Computed values

enargite-type Cu3PSe4
functional: r2SCAN + SOC
remark: The undoped crystal's own electrons and holes change the coefficient by 10 μV/K or more up to 10¹⁹ per cm³ at 600 K and up to 10²⁰ at 900 K, and the second set's often at heavier doping and lower temperature too. Those values, of which some even have their sign reversed, hang on the gap, and on giving electrons and holes the same relaxation time. r2SCAN usually makes a gap too narrow. HSE06 gives these bands a gap of 1.02 eV
300 K conductivity-to-relaxation-time ratio (undoped): 0.0023 ×10¹⁸ per Ω m s
600 K conductivity-to-relaxation-time ratio (undoped): 0.13 ×10¹⁸ per Ω m s
900 K conductivity-to-relaxation-time ratio (undoped): 0.80 ×10¹⁸ per Ω m s